Crystal; Symmetry; System; Method; Result
hexagonal PrZn3P3; #194; neutral zinc-site vacancy (VZn), Wyckoff 4f, x = 1/3, y = 2/3, z = 0.63, zinc-rich growth; r²SCAN; formation enthalpy 1.44 eV
tetragonal Ca2ZnN2; #139; carbon at the nitrogen position (CN), growth conditions giving the lowest defect formation energy; r²SCAN with HSE06 band edges; "formation energy at the VBM for charge state +1 2.19 eV; formation energy at the VBM for charge state 0 2.70 eV; formation energy at the VBM for charge state -1 3.71 eV"
monoclinic NaIn(AsO4)F; #15; -; r²SCAN; calculated bandgap energy 3.54 eV
monoclinic K4CePu3O12; #12; -; r²SCAN+U; "nearest-neighbour Pu–O distance 1.97 Å; nearest-neighbour Ce–O distance 2.19 Å; nearest-neighbour K–O distance 2.98 Å"
Cu2ZnCl4; I-42m; -; r²SCAN; net magnetic moment μ 0.00 μB per atom
FeB-type YNi; -; (100)-oriented surface, top layer Y, then Ni; r²SCAN; E_vac − E_F 2.57 eV
tetragonal MnAu8; #139; -; r²SCAN; K_0 147 GPa
tetragonal AgCuIn2S4; #82; -; r²SCAN; energy offset between the first and second valence bands 0.00 eV
Fr2AgAsCl6; Fm-3m; +1.2% biaxial strain in the (001) plane; r²SCAN; "lowest zone-center optical phonon frequency (negative if imaginary) 40.01 cm-1; orientationally averaged electronic relative permittivity ε_r,∞ 4.451; directionally averaged long-wavelength refractive index 2.110; birefringence Δn (n_e − n_o) 0.043"
Li7VN4; P42/nmc; holes; r²SCAN with spin–orbit coupling; "Seebeck coefficient at 600 K and a carrier concentration of 1e+18 cm⁻³ 626 uV/K; Seebeck coefficient at 600 K and a carrier concentration of 1e+19 cm⁻³ 428 uV/K; Seebeck coefficient at 600 K and a carrier concentration of 1e+20 cm⁻³ 236 uV/K; Seebeck coefficient at 600 K and a carrier concentration of 1e+21 cm⁻³ 90 uV/K"
cubic Ba2SnBiO6; #225; -; GGA-PBEsol; lowest zone-center optical phonon frequency (negative if imaginary) -102.1 cm-1
kesterite AgCuZnSnSe4; -; aluminum at the zinc position (AlZn), growth conditions giving the lowest defect formation energy; r²SCAN+rVV10 with HSE06 band edges; "formation energy at the VBM for charge state +1 -0.14 eV; formation energy at the VBM for charge state 0 0.63 eV"